With r2SCAN, we obtain for a self-localized hole in Cu2ZnSiSe2S2 (space group #5) (remark: no self-trapped carrier was found) an E_ST of 0.00 eV.
Calculations on Ba2MgTeO6 (space group Fm-3m) with r2SCAN yield a shear modulus of 79.7 GPa, a Young's modulus (Y) of 198 GPa, a ν of 0.24, a D_calc of 6.44 g cm⁻³, a bulk modulus of elasticity of 126 GPa and a universal anisotropy factor A_U of 0.48.
Calculations on Te_Ge in diamond-cubic germanium (space group #227) (at the chemical potential limit most favorable to the defect) with r2SCAN with HSE06 band edges yield an E_f(q = +2, E_F = E_VBM) of 1.29 eV, an E_f(q = +1, E_F = E_VBM) of 1.71 eV, an E_f(q = 0, E_F = E_VBM) of 2.44 eV, an E_f(q = -1, E_F = E_VBM) of 3.60 eV and an E_f(q = -2, E_F = E_VBM) of 4.54 eV.
With r2SCAN, we obtain for LiBiCu2O4 (space group #129) a ΔE to next VB (same spin) of 0.37 eV.
Calculations on SrPdSn2Si (space group I4mm) with r2SCAN yield a minimum palladium–silicon bond distance d_min of 2.35 Å, a minimum palladium–tin bond distance d_min of 2.71 Å and a minimum strontium–silicon bond distance d_min of 3.43 Å.
With r2SCAN+U shifted to the HSE06 gap, we obtain for Cs2V2O(PO4)2 (space group #2) a long-wavelength limit of the optical refractive index n_∞ of 1.66, a high-frequency dielectric constant of 2.75, an optical constant n at 589 nm of 1.68, a zero-frequency electronic birefringence Δn(0) of 0.081, a 589 nm birefringence of 0.095 and a constringence of 36.
With r2SCAN+rVV10, we obtain for Y2N (space group #164) a dip position in the reflection spectrum of 570 nm and a reflectivity at the dip wavelength of 22 %.
With r2SCAN+rVV10 shifted to the HSE06 gap, we obtain for TiNbO4(OH) (space group Pnma) a long-wavelength limit of the optical refractive index n_∞ of 2.01, a high-frequency dielectric constant of 4.04, an optical constant n at 589 nm of 2.07, a zero-frequency electronic birefringence Δn(0) of 0.089, a 589 nm birefringence of 0.086 and a constringence of 26.